{"formula": "orthorhombic PtO2(110) with a tetragonal Ba2Nb5O9(001) overlayer", "xc": "r2SCAN+rVV10 with HSE06 band edges", "remark": "this method failed a lab check: a barrier's change between two metals on one substrate", "n-type barrier height [eV]": 1.09, "p-type barrier height [eV]": 1.02}